Q: What does r²SCAN+rVV10 with HSE06 band edges give for Te on Hg's site in HgTe [P3221] (remark: further charges may be stable)?
A: The zero-phonon line (ZPL) for hole capture at q = -2 is 0.54 eV, the reorganization energy for hole capture by the q = -2 defect is 0.18 eV, the mean phonon energy E_ph for capture of a hole by the -2 charge state is 8 meV, the lower bound on the Huang–Rhys factor S for hole capture in charge state -2 is 22.1, the classical barrier for nonradiative hole capture in charge state -2 is 0.18 eV and the peak emission energy E_em for hole capture at charge -2 (if radiative) is 0.36 eV.

Q: What does r²SCAN with HSE06 band edges give for N on O's site in spinel ZnIn2O4 [Fd-3m]?
A: The zero-phonon line (ZPL) for hole capture at q = -1 is 2.06 eV, the reorganization energy for hole capture by the q = -1 defect is 0.61 eV, the mean phonon energy E_ph for capture of a hole by the -1 charge state is 46 meV, the lower bound on the Huang–Rhys factor S for hole capture in charge state -1 is 13.2, the classical barrier for nonradiative hole capture in charge state -1 is 0.87 eV and the peak emission energy E_em for hole capture at charge -1 (if radiative) is 1.45 eV.

Task: estimate the r²SCAN with HSE06 band edges result for F incorporated on the O sublattice in tetragonal yttrium phosphate.
Answer: zero-phonon line (ZPL) for hole capture at q = -1 4.43 eV, reorganization energy for hole capture by the q = -1 defect 2.08 eV, mean phonon energy E_ph for capture of a hole by the -1 charge state 69 meV, classical barrier for nonradiative hole capture in charge state -1 0.67 eV, peak emission energy E_em for hole capture at charge -1 (if radiative) 2.35 eV and luminescence band width at 300 K for capture of a hole by the defect with charge -1 0.96 eV

Q: What does r²SCAN+rVV10 with HSE06 band edges give for vanadium incorporated on the Sc sublattice in BiScTe3 [R3m, no. 160]?
A: The 0–0 transition energy for electron capture starting from charge state 0 is 1.05 eV, the relaxation energy for electron capture in charge state 0 is 0.14 eV, the mean phonon energy ħω for electron capture at q = 0 is 20 meV, the lower-bound estimate of the Huang–Rhys parameter S for electron trapping in charge state 0 is 7.3, the classical CC-diagram barrier to nonradiative electron trapping by a defect of charge 0 is 1.44 eV and the photoluminescence peak energy for radiative recombination of a conduction-band electron with the defect in charge state 0 is 0.91 eV.

Q: What does r²SCAN with HSE06 band edges give for a K vacancy defect in KTP-type potassium germanyl phosphate (on the 4a site, fractional coordinates 0.11, 0.19, 0) (remark: further charges may be stable)?
A: The 0–0 transition energy for electron capture starting from charge state 0 is 3.84 eV, the relaxation energy for electron capture in charge state 0 is 1.41 eV, the mean phonon energy ħω for electron capture at q = 0 is 69 meV, the lower-bound estimate of the Huang–Rhys parameter S for electron trapping in charge state 0 is 20.5, the classical CC-diagram barrier to nonradiative electron trapping by a defect of charge 0 is 1.04 eV and the photoluminescence peak energy for radiative recombination of a conduction-band electron with the defect in charge state 0 is 2.43 eV.

Task: estimate the r²SCAN with HSE06 band edges result for Cl on O's site in CoBO3 [R-3c].
Answer: zero-phonon line (ZPL) for hole capture at q = 0 2.21 eV, reorganization energy for hole capture by the q = 0 defect 0.15 eV, mean phonon energy E_ph for capture of a hole by the 0 charge state 83 meV, lower bound on the Huang–Rhys factor S for hole capture in charge state 0 1.8, classical barrier for nonradiative hole capture in charge state 0 7.06 eV and peak emission energy E_em for hole capture at charge 0 (if radiative) 2.06 eV

Q: What does r²SCAN+rVV10 with HSE06 band edges give for a S vacancy defect in ZnIn2Se2S2 [P1, no. 1] (on the 1a site, fractional coordinates 0.62, 0.09, 0.75)?
A: The 0–0 transition energy for electron capture starting from charge state +2 is 1.30 eV, the relaxation energy for electron capture in charge state +2 is 1.19 eV, the mean phonon energy ħω for electron capture at q = +2 is 12 meV, the lower-bound estimate of the Huang–Rhys parameter S for electron trapping in charge state +2 is 102.7 and the classical CC-diagram barrier to nonradiative electron trapping by a defect of charge +2 is 0.00 eV.

Task: estimate the r²SCAN with HSE06 band edges result for Pr incorporated on the Mg sublattice in MgCoBO4 [Pnma, no. 62].
Answer: zero-phonon line (ZPL) for hole capture at q = 0 3.27 eV, reorganization energy for hole capture by the q = 0 defect 0.45 eV, mean phonon energy E_ph for capture of a hole by the 0 charge state 77 meV, lower bound on the Huang–Rhys factor S for hole capture in charge state 0 5.8, classical barrier for nonradiative hole capture in charge state 0 4.43 eV and peak emission energy E_em for hole capture at charge 0 (if radiative) 2.82 eV